Within r2SCAN, Ti2Ga [P63/mmc] is found to have a C33 of 239.6 GPa, a C44 of 75.86 GPa, a Poisson's ratio (Hill) of 0.267, a polycrystalline P-wave velocity of 6.266 km/s, a vt (polycrystal) of 3.534 km/s and a ΘD (elastic) of 464.7 K.
W2Ru3Al [P4/mmm, tetragonal] was studied in HSE06, where its C33 equals 397.4 GPa, its C44 equals 157.9 GPa, its Poisson's ratio (Hill) equals 0.315, its polycrystalline P-wave velocity equals 5.795 km/s, its vt (polycrystal) equals 3.014 km/s and its ΘD (elastic) equals 415.9 K.
Within r²SCAN+U, europium manganite [Pnma, orthorhombic] is found to have a C33 of 286 GPa, a C44 of 96.3 GPa and a C66 of 105 GPa.
VTa3Nb2C6 [P3m1, trigonal] was studied in PBEsol, where its C33 equals 564.4 GPa, its C44 equals 258.4 GPa, its Poisson's ratio (Hill) equals 0.226, its polycrystalline P-wave velocity equals 7.501 km/s, its vt (polycrystal) equals 4.462 km/s and its ΘD (elastic) equals 669.2 K.
Within LDA, Ca4Cd [I4/m] is found to have a C33 of 39.43 GPa, a C44 of 18.07 GPa, a Poisson's ratio (Hill) of 0.299, a polycrystalline P-wave velocity of 3.706 km/s, a vt (polycrystal) of 1.983 km/s and a ΘD (elastic) of 203.5 K.
CaIrNiSi2 [I-4m2] was studied in vdW-DF2, where its C33 equals 164.1 GPa, its C44 equals 62.11 GPa, its Poisson's ratio (Hill) equals 0.314, its polycrystalline P-wave velocity equals 4.869 km/s, its vt (polycrystal) equals 2.535 km/s and its ΘD (elastic) equals 325.9 K.
HgZn5Se2Te4 [P3m1] was studied in PBEsol, where its C33 equals 102.3 GPa, its C44 equals 18.24 GPa, its Poisson's ratio (Hill) equals 0.314, its polycrystalline P-wave velocity equals 3.650 km/s, its vt (polycrystal) equals 1.902 km/s and its ΘD (elastic) equals 210.9 K.
olivine-type beryllium aluminum oxide was studied in r²SCAN+D4, where its C33 equals 540 GPa, its C44 equals 152 GPa and its C66 equals 152 GPa.
Within HISS, NaCaLaBr6 [P3, trigonal] is found to have a C33 of 48.63 GPa, a C44 of 20.81 GPa, a Poisson's ratio (Hill) of 0.315, a polycrystalline P-wave velocity of 3.492 km/s, a vt (polycrystal) of 1.816 km/s and a ΘD (elastic) of 198.9 K.
Sr2Cu3Ge [R-3m, rhombohedral] was studied in r2SCAN, where its C33 equals 86.44 GPa, its C44 equals 21.49 GPa, its Poisson's ratio (Hill) equals 0.310, its polycrystalline P-wave velocity equals 3.901 km/s, its vt (polycrystal) equals 2.046 km/s and its ΘD (elastic) equals 252.0 K.
Within r2SCAN, wurtzite GaN [P63mc] is found to have a C33 of 400 GPa, a C44 of 98.0 GPa and a C66 of 115 GPa. Experimentally, GaN (P63mc) has a C33 of 390 GPa (wurtzite, 298 K), a C44 of 101 GPa (wurtzite) and a C66 of 122 GPa (wurtzite, Brillouin scattering).
InCu3O2 [R-3m] was studied in r2SCAN, where its C33 equals 80.91 GPa, its C44 equals 4.35 GPa, its Poisson's ratio (Hill) equals 0.421, its polycrystalline P-wave velocity equals 3.380 km/s, its vt (polycrystal) equals 1.246 km/s and its ΘD (elastic) equals 168.0 K.
Mg2B [P-3m1, trigonal] was studied in PBEsol, where its C33 equals 101.4 GPa, its C44 equals 22.17 GPa, its Poisson's ratio (Hill) equals 0.232, its polycrystalline P-wave velocity equals 7.662 km/s, its vt (polycrystal) equals 4.525 km/s and its ΘD (elastic) equals 595.5 K.
ZrTeHI [R3m] was studied in LDA, where its C33 equals 41.94 GPa, its C44 equals 11.33 GPa and its Poisson's ratio (Hill) equals 0.235.